Computed values

With r2SCAN, we obtain for HfFe2Si2 (I4/mmm) a conventional cell volume of 139.9 Å³ and a number of formula units Z of 2.
With r2SCANh, we obtain for BiIn24Al7N32 (P1) a conventional cell volume (Z = 1) of 915.8 Å³ and a volume per atom of 14.31 Å³.
Calculations on LaNaO2 (R-3m) with LDA yield a cell volume V (hexagonal axes) of 233.3 Å³ and a number of formula units Z of 3.
Calculations on TiSb4 (Ibam) with BEEF-vdW yield a cell volume (20 atoms) of 523.8 Å³.
With r2SCAN, we obtain for Hg3TeSe2 (Cmc2_1) a volume of the unit cell of 758.1 Å³ and a number of atoms in the cell of 24.
Calculations on PbScInS4 (Pnma) with r2SCAN+rVV10 yield a unit cell volume of 608.2 Å³ and a number of formula units Z of 4.
With PBE, we obtain for Cs4CdNi3F12 (R-3m) a volume of the unit cell (hexagonal axes, 60 atoms) of 1064 Å³.
Calculations on BaClI (P4/nmm) with PET-OMAD-S (machine-learned potential) yield a unit-cell volume (6 atoms) of 205.5 Å³.
With r2SCAN, we obtain for Ru2MnAl (P4/mmm) a cell volume V (Z = 1) of 53.00 Å³.
With r2SCAN+rVV10, we obtain for TaVB4 (Pmma) a cell volume V of 101.7 Å³ and a number of atoms in the cell of 12.
With r2SCAN, we obtain for Cu6In (Imma) a conventional cell volume of 735.8 Å³ and a number of atoms in the cell of 56.
With r2SCAN, we obtain for KCu2Se2 (I4/mmm) a unit cell volume of 214.3 Å³ and a number of formula units Z of 2.
With r2SCAN, we obtain for BaMgF2Cl2 (Cm) a volume of the unit cell (24 atoms) of 507.9 Å³.
With SevenNet-0 (machine-learned potential), we obtain for Ag2Se (Pn-3m) a volume of the unit cell of 187.2 Å³ and a number of atoms in the cell of 6.
Calculations on ThCoSi3 (I4mm) with r2SCAN yield a unit cell volume (10 atoms) of 163.2 Å³.
With r2SCAN+SOC, we obtain for η-AuSn4 (Ccce) a conventional cell volume (Z = 4) of 508.2 Å³ and a volume per atom of 25.41 Å³.
With r2SCAN, we obtain for Ni7Pb4As6 (R-3m) a unit cell volume (hexagonal axes, 51 atoms) of 914.4 Å³ and a volume per atom of 17.93 Å³.
Calculations on CdCuCo4O8 (F-43m) with CHGNet 0.3.0 (machine-learned potential) yield a conventional cell volume of 573.9 Å³ and a number of formula units Z of 4.
Calculations on KNaTlPO4 (I-4) with PBEsol yield a unit-cell volume (Z = 2) of 251.7 Å³.
With r2SCAN, we obtain for K3NbO2(O2)2 (P-42m) a conventional cell volume of 341.2 Å³ and a number of atoms in the cell of 20.
Calculations on HgZnS2 (Cm) with r2SCAN yield a cell volume V of 541.8 Å³, a number of formula units Z of 6 and a volume per atom of 22.57 Å³.
Calculations on CaB6 (Pm-3m) with vdW-DF3-opt2 yield a unit cell volume (7 atoms) of 70.21 Å³ and a volume per atom of 10.03 Å³.
Calculations on Zn4TeSe3 (I4mm) with r2SCAN+rVV10 yield a cell volume V of 380.9 Å³ and a number of formula units Z of 2.
With mBEEF, we obtain for BeZn3SeTe3 (Amm2) a unit cell volume of 413.3 Å³ and a number of atoms in the cell of 16.